Computed values

We ran r2SCAN on YbC6 [P63/mmc] and found that its visible transmittance T_vis at a film thickness of 10 nm is 62 %, its spectral width of the indefinite-permittivity range is 0.00 eV and its average interband ε₂ between 800 and 2500 nm is 17.
When BaLaAg10 [Pmmm, No. 47] is calculated with r2SCAN, the visible transmittance T_vis at a film thickness of 10 nm is 44 %, the spectral width of the indefinite-permittivity range is 0.00 eV and the average interband ε₂ between 800 and 2500 nm is 33.
We ran r2SCAN on MgZr3N4 [I4/mmm, No. 139] and found that its visible transmittance T_vis at a film thickness of 10 nm is 68 %, its spectral width of the indefinite-permittivity range is 0.42 eV and its average interband ε₂ between 800 and 2500 nm is 2.0.
We ran r2SCAN on WC-type molybdenum phosphide and found that its visible transmittance T_vis at a film thickness of 10 nm is 24 %, its spectral width of the indefinite-permittivity range is 0.00 eV and its average interband ε₂ between 800 and 2500 nm is 7.2.
When LiSn2SeS3 [R-3m, No. 166] is calculated with r2SCAN, the visible transmittance T_vis at a film thickness of 10 nm is 77 %, the spectral width of the indefinite-permittivity range is 0.00 eV and the average interband ε₂ between 800 and 2500 nm is 1.3.
We ran r2SCAN on PdAuAl4 [P4/mmm, No. 123] and found that its visible transmittance T_vis at a film thickness of 10 nm is 69 %, its spectral width of the indefinite-permittivity range is 0.00 eV and its average interband ε₂ between 800 and 2500 nm is 15.
When La2Nb2N5 [C2/m, No. 12] is calculated with r2SCAN, the visible transmittance T_vis at a film thickness of 10 nm is 62 %, the spectral width of the indefinite-permittivity range is 0.28 eV and the average interband ε₂ between 800 and 2500 nm is 3.9.
When Cs2Ag2Cl5 [P4/mmm, No. 123] is calculated with r²SCAN+rVV10, the visible transmittance T_vis at a film thickness of 10 nm is 93 %, the spectral width of the indefinite-permittivity range is 1.09 eV and the average interband ε₂ between 800 and 2500 nm is 1.7.
When La6RhPt5 [C2/m, No. 12] is calculated with r2SCAN, the visible transmittance T_vis at a film thickness of 10 nm is 36 %, the spectral width of the indefinite-permittivity range is 0.00 eV and the average interband ε₂ between 800 and 2500 nm is 8.2.
When Y2ScHf3N6 [C2/m, No. 12] is calculated with r2SCAN, the visible transmittance T_vis at a film thickness of 10 nm is 89 %, the spectral width of the indefinite-permittivity range is 0.00 eV and the average interband ε₂ between 800 and 2500 nm is 4.5.
We ran r²SCAN+rVV10 on AsIF3 [Pc, No. 7] and found that its visible transmittance T_vis at a film thickness of 10 nm is 87 %, its spectral width of the indefinite-permittivity range is 1.54 eV and its average interband ε₂ between 800 and 2500 nm is 0.07.
We ran r2SCAN on beta-brass (CuZn) [Pm-3m] and found that its visible transmittance T_vis at a film thickness of 10 nm is 71 % and its average interband ε₂ between 800 and 2500 nm is 0.04.
When Sc2Zr3TaN6 [C2/m, No. 12] is calculated with r2SCAN, the visible transmittance T_vis at a film thickness of 10 nm is 69 %, the spectral width of the indefinite-permittivity range is 0.00 eV and the average interband ε₂ between 800 and 2500 nm is 43.
We ran r2SCAN on LaAgCd [P-6m2] and found that its visible transmittance T_vis at a film thickness of 10 nm is 38 %, its spectral width of the indefinite-permittivity range is 0.00 eV and its average interband ε₂ between 800 and 2500 nm is 47.
When LaPdAuAl2 [P4/nmm, No. 129] is calculated with r2SCAN, the visible transmittance T_vis at a film thickness of 10 nm is 33 %, the spectral width of the indefinite-permittivity range is 0.00 eV and the average interband ε₂ between 800 and 2500 nm is 34.
When Sr2SbO2Te2 [C2/m] is calculated with r²SCAN+rVV10, the visible transmittance T_vis at a film thickness of 10 nm is 58 %, the spectral width of the indefinite-permittivity range is 0.63 eV and the average interband ε₂ between 800 and 2500 nm is 0.71.